Q: What does r²SCAN give for Y$_5$Co$_5$In in No. 63?
A: The mean Bader charge (Y) is 1.48 e, the mean Bader charge (Co) is -1.34 e and the mean Bader charge (In) is -0.73 e.

Task: estimate the r²SCAN result for ScGa$_4$ in No. 74.
Answer: mean Bader charge (Sc) 1.45 e and mean Bader charge (Ga) -0.36 e

Task: estimate the r2SCAN+rVV10 result for CsRbPdI$_4$ in No. 47.
Answer: mean Bader charge (Cs) 0.81 e, mean Bader charge (Rb) 0.83 e, mean Bader charge (Pd) 0.18 e and mean Bader charge (I) -0.46 e

Task: estimate the r2SCAN+rVV10 result for LaHfSb in I4/mmm.
Answer: mean Bader charge (La) 1.15 e, mean Bader charge (Hf) 0.62 e and mean Bader charge (Sb) -1.77 e

Q: What does r2SCAN+rVV10 give for Ba$_2$ThUS$_6$ in No. 14?
A: The mean Bader charge (Ba) is 1.53 e, the mean Bader charge (Th) is 2.36 e, the mean Bader charge (U) is 2.14 e and the mean Bader charge (S) is -1.26 e.

Task: estimate the r²SCAN result for Mg$_4$PtZn$_3$ in No. 123.
Answer: mean Bader charge (Mg) 1.57 e, mean Bader charge (Pt) -2.08 e and mean Bader charge (Zn) -1.40 e

Q: What does r²SCAN give for Nb$_2$Ru$_5$GeB$_2$ in No. 127?
A: The mean Bader charge (Nb) is 1.37 e, the mean Bader charge (Ru) is -0.48 e, the mean Bader charge (Ge) is 0.20 e and the mean Bader charge (B) is -0.27 e.

Q: What does r2SCAN+U give for Ba$_2$V$_2$F$_{11}$ in No. 145?
A: The mean Bader charge (Ba) is 1.75 e, the mean Bader charge (V) is 2.27 e and the mean Bader charge (F) is -0.73 e.

Q: What does r²SCAN give for CuAuSe$_3$S in No. 11?
A: The mean Bader charge (Cu) is 0.47 e, the mean Bader charge (Au) is 0.29 e, the mean Bader charge (Se) is -0.10 e and the mean Bader charge (S) is -0.47 e.

Q: What does r2SCAN+rVV10 give for Fr$_2$PdP in No. 38?
A: The mean Bader charge (Fr) is 0.69 e, the mean Bader charge (Pd) is -0.50 e and the mean Bader charge (P) is -0.88 e.

Task: estimate the r2SCAN+U result for Rb$_2$MnO$_4$ in No. 62.
Answer: mean Bader charge (Rb) 0.89 e, mean Bader charge (Mn) 1.99 e and mean Bader charge (O) -0.94 e

Q: What does r2SCAN+rVV10 give for C$_{20}$H$_{26}$O$_{16}$Zn$_2$ in No. 2?
A: The mean Bader charge (Zn) is 1.43 e, the mean Bader charge (H) is 0.33 e, the mean Bader charge (C) is 0.43 e and the mean Bader charge (O) is -1.25 e.

Task: estimate the r2SCAN+rVV10 result for SnBi in I-4m2.
Answer: mean Bader charge (Sn) 0.10 e and mean Bader charge (Bi) -0.10 e

Q: What does r2SCAN+rVV10 give for Ba2MgGa in R3m?
A: The mean Bader charge (Ba) is 0.83 e, the mean Bader charge (Mg) is 0.91 e and the mean Bader charge (Ga) is -2.57 e.

Task: estimate the r²SCAN result for UO$_2$Cl$_2$ in No. 62.
Answer: mean Bader charge (U) 2.94 e, mean Bader charge (O) -0.90 e and mean Bader charge (Cl) -0.57 e

Q: What does r2SCAN+rVV10 give for NaPbIn$_2$Br$_5$ in No. 36?
A: The mean Bader charge (Na) is 0.87 e, the mean Bader charge (Pb) is 1.19 e, the mean Bader charge (In) is 0.73 e and the mean Bader charge (Br) is -0.70 e.

Task: estimate the r²SCAN result for Co3Ni2Ir2 in C2/m.
Answer: mean Bader charge (Co) 0.23 e, mean Bader charge (Ni) 0.08 e and mean Bader charge (Ir) -0.42 e

Q: What does r²SCAN give for Ca2PdPt2 in C2/c?
A: The mean Bader charge (Ca) is 1.40 e, the mean Bader charge (Pd) is -0.62 e and the mean Bader charge (Pt) is -1.09 e.

Task: estimate the r²SCAN result for CrFeRh$_4$Ga$_2$ in No. 123.
Answer: mean Bader charge (Cr) 0.96 e, mean Bader charge (Fe) 0.76 e, mean Bader charge (Rh) -0.70 e and mean Bader charge (Ga) 0.54 e

Q: What does r2SCAN+U give for ScWO$_4$ in No. 65?
A: The mean Bader charge (Sc) is 2.16 e, the mean Bader charge (W) is 2.91 e and the mean Bader charge (O) is -1.27 e.

Task: estimate the r2SCAN+rVV10 result for SrSn$_5$Br$_{12}$ in No. 12.
Answer: mean Bader charge (Sr) 1.58 e, mean Bader charge (Sn) 1.19 e and mean Bader charge (Br) -0.63 e

Q: What does r²SCAN give for Er(HSO$_4$)$_3$ in No. 14?
A: The mean Bader charge (Er) is 2.40 e, the mean Bader charge (H) is 0.67 e, the mean Bader charge (S) is 4.10 e and the mean Bader charge (O) is -1.39 e.

Task: estimate the r²SCAN result for La$_2$Pt$_4$InGa$_3$ in No. 115.
Answer: mean Bader charge (La) 1.69 e, mean Bader charge (Pt) -1.28 e, mean Bader charge (In) 0.47 e and mean Bader charge (Ga) 0.42 e

Task: estimate the r2SCAN+rVV10 result for La$_4$GaTeSe$_2$ in No. 10.
Answer: mean Bader charge (La) 1.51 e, mean Bader charge (Ga) -1.75 e, mean Bader charge (Te) -1.40 e and mean Bader charge (Se) -1.45 e

Task: estimate the r²SCAN result for LaMg5Ga2 in Immm.
Answer: mean Bader charge (La) 1.35 e, mean Bader charge (Mg) 1.11 e and mean Bader charge (Ga) -3.38 e

Q: What does r²SCAN give for CsRe$_6$S$_8$Br$_3$ in No. 14?
A: The mean Bader charge (Cs) is 0.89 e, the mean Bader charge (Re) is 0.99 e, the mean Bader charge (S) is -0.66 e and the mean Bader charge (Br) is -0.53 e.

Task: estimate the r²SCAN result for Ni$_4$Rh$_7$Ir in No. 2.
Answer: mean Bader charge (Ni) 0.22 e, mean Bader charge (Rh) -0.09 e and mean Bader charge (Ir) -0.23 e

Task: estimate the r²SCAN result for Sc8MgNi2 in C2/m.
Answer: mean Bader charge (Sc) 0.79 e, mean Bader charge (Mg) -0.91 e and mean Bader charge (Ni) -2.71 e

Task: estimate the r2SCAN+rVV10 result for Na2SrCdAs2 in Pmc21.
Answer: mean Bader charge (Na) 0.81 e, mean Bader charge (Sr) 1.39 e, mean Bader charge (Cd) 0.23 e and mean Bader charge (As) -1.62 e

Task: estimate the r2SCAN+rVV10 result for KZnSb in P-6m2.
Answer: mean Bader charge (K) 0.78 e, mean Bader charge (Zn) 0.15 e and mean Bader charge (Sb) -0.93 e

Q: What does r2SCAN+rVV10 give for C8H8Br2Pt in P21/c?
A: The mean Bader charge (Pt) is 0.51 e, the mean Bader charge (C) is -0.06 e, the mean Bader charge (H) is 0.10 e and the mean Bader charge (Br) is -0.42 e.

Q: What does r²SCAN give for NiRh2Cu in I-4m2?
A: The mean Bader charge (Ni) is 0.14 e, the mean Bader charge (Rh) is -0.16 e and the mean Bader charge (Cu) is 0.18 e.